DFT results

## MnFe2CoNi in Fmm2, no. 42, uniaxial [010] strain of -1%
vdW-DF2 results
total magnetic moment per atom: 1.4 μB per atom

## YbP5 in P21, no. 4
r2SCAN results
total magnetic moment per atom: 0.0 μB per atom

## Ca4CrN4 in Pnma, no. 62
r2SCAN results
total magnetic moment per atom: 0.0 μB per atom

## Cs2NaNpBr6 in Fm-3m, no. 225
r²SCAN+rVV10 results
total magnetic moment per atom: 0.4 μB per atom

## LuVNO in P4/mmm, +3% biaxial strain in the (001) plane
r2SCAN results
total magnetic moment per atom: 0.0 μB per atom

## Ba3SrFe2Se9 in P3m1
r2SCAN results
remark: not the ground state
total magnetic moment per atom: 0.0 μB per atom

## Ba3Y2Cu2PtO10 in C2/m, no. 12
r²SCAN+U results
total magnetic moment per atom: 0.0 μB per atom

## Hf4CrC2N3 in I4mm, no. 107
HISS results
remark: not the ground state
total magnetic moment per atom: 0.2 μB per atom

## LiIn2NpCl6 in C2/m, no. 12
r²SCAN+rVV10 results
total magnetic moment per atom: 0.4 μB per atom

## Eu4Bi2O in I4/mmm, no. 139
HSE06 results
total magnetic moment per atom: 4.0 μB per atom

## Sc6Al4N3 in P4/mmm, no. 123
r2SCAN results
remark: the magnetic order is undecided
total magnetic moment per atom: 0.0 μB per atom

## TaNi2Ru in I4/mmm
r2SCAN results
total magnetic moment per atom: 0.3 μB per atom